Computed values

Compound  Space group  Case  Theory  Remark  Largest principal hole effective mass (HSE06) [m0]
O10 Sn4 Ti1  P-421m, tetragonal  carriers: holes  HSE06  or more  50